DFT results

* CuIn2AsTe2 (I-4m2), temperature: 300, mass of: Cu, mass: 107.9: Boltzmann equation in r2SCAN+rVV10, with Cu's mass set to 107.9 κl,avg (300 K, BTE, r2SCAN, mass of one element modified) 7.27 W/mK, phonon thermal conductivity κph in the highest-κ direction at 300 K, from the Boltzmann equation with r2SCAN and a modified mass for one element 7.96 W/mK, κ_lat along the lowest-conductivity axis (T = 300 K, BTE, r²SCAN, mass of one atomic species changed) 5.89 W/mK, ratio of κph along the most conductive direction to that along the least conductive at 300 K with one element assigned a different mass (Boltzmann transport, r²SCAN meta-GGA) 1.35, κ_lat (avg., isotopically pure, 300 K, r2SCAN-BTE, mass of one element modified) 7.31 W/mK, mean relative phonon linewidth at 300 K (BTE, r2SCAN, one element's mass changed) 1.80 %
* barium gold phosphide Ba₂AuP (Fm3̄m, No. 225), temperature: 300, mass of: Ba, mass: 226.0: Boltzmann equation in r2SCAN+rVV10, with Ba's mass set to 226 κl,avg (300 K, BTE, r2SCAN, mass of one element modified) 1.20 W/mK, phonon thermal conductivity κph in the highest-κ direction at 300 K, from the Boltzmann equation with r2SCAN and a modified mass for one element 1.20 W/mK, κ_lat along the lowest-conductivity axis (T = 300 K, BTE, r²SCAN, mass of one atomic species changed) 1.20 W/mK, ratio of κph along the most conductive direction to that along the least conductive at 300 K with one element assigned a different mass (Boltzmann transport, r²SCAN meta-GGA) 1.00, κ_lat (avg., isotopically pure, 300 K, r2SCAN-BTE, mass of one element modified) 1.21 W/mK, mean relative phonon linewidth at 300 K (BTE, r2SCAN, one element's mass changed) 3.05 %
* Li2CN2 (I4/mmm), temperature: 300, grain: 20, mass of: Li, mass: 20.0: Boltzmann equation in r2SCAN, with Li's mass set to 20 κl,avg (300 K, BTE, r2SCAN, mass of one element modified) 12.03 W/mK, phonon thermal conductivity κph in the highest-κ direction at 300 K, from the Boltzmann equation with r2SCAN and a modified mass for one element 12.88 W/mK, κ_lat along the lowest-conductivity axis (T = 300 K, BTE, r²SCAN, mass of one atomic species changed) 10.34 W/mK, ratio of κph along the most conductive direction to that along the least conductive at 300 K with one element assigned a different mass (Boltzmann transport, r²SCAN meta-GGA) 1.24, κ_lat (avg., isotopically pure, 300 K, r2SCAN-BTE, mass of one element modified) 12.54 W/mK, mean relative phonon linewidth at 300 K (BTE, r2SCAN, one element's mass changed) 1.50 %